According to r2SCAN+rVV10, Ti6O(0001) on a GaSb(111)A substrate has a closest atomic contact across the interface of 2.63 Å and an interface dipole potential step ΔV of 0.992 eV. According to DFT-r2SCAN, NaAg3TiS4 [No. 215] has a formation enthalpy of -0.83 eV/atom. According to DFT-r2SCAN, Fe5Si3 [P63/mcm] has a unit-cell parameter a of 6.707 Å and a unit-cell parameter c of 4.661 Å. In the lab, it shows a = 6.73, c = 4.7 Å (D8_8). According to DFT-r2SCAN, La2O2(O2) [Immm] (at 300 K) has a phonon frequency at 50% of cumulative κ_lat (grain size 100 nm) of 89 cm⁻¹ and a phonon frequency at 90% of cumulative κ_lat (grain size 100 nm) of 323 cm⁻¹. According to r2SCAN+rVV10, Rb3Ag4Cl9 [No. 166] has a dNN(Ag–Cl) of 2.55 Å and a dNN(Rb–Cl) of 3.31 Å. According to DFT-r2SCAN, Zr10VBi5 [No. 97] has a magnitude of the V spin magnetic moment with spin-orbit coupling of 1.78 μB. At the DFT-r2SCAN level, the (210) surface of Mg2NiF6 [P42/mnm] (remark: may be polar) shows a surface energy γ of 0.91 J/m2. At the r2SCAN+rVV10 level, Na3GaAs2 [No. 72] shows a stiffness coefficient c44 of 11.9 GPa, a stiffness coefficient c55 of 21.4 GPa and a stiffness coefficient c66 of 21.2 GPa. According to DFT-r2SCAN, Er3O2F5 [No. 62] has a shear modulus μ of 56.4 GPa, a Young's modulus E of 147 GPa, a Poisson ratio (ν) of 0.30, a ρ of 8.40 g/cm³, a bulk modulus B of 120 GPa and a universal anisotropy index A^U of 0.50. According to DFT-r2SCAN, YHf3N4 [No. 194] has a percent change in lattice parameter a per 1% change in volume of 0.33 and a relative change in cell parameter c (%) for a relative volume change of 1% of 0.33. According to DFT-r2SCAN, CsK2AuO2 [No. 62] has an energy spacing of the two uppermost valence bands of 0.00 eV. At the r2SCAN+rVV10 level, 1T-cobalt diselenide shows a Co 3d orbital occupancy per atom of 7.7, a centroid of the occupied Co 3d PDOS (EF = 0) of -1.71 eV, a Se 4p orbital occupancy per atom of 4.3 and a centroid of the occupied Se 4p PDOS (EF = 0) of -3.46 eV.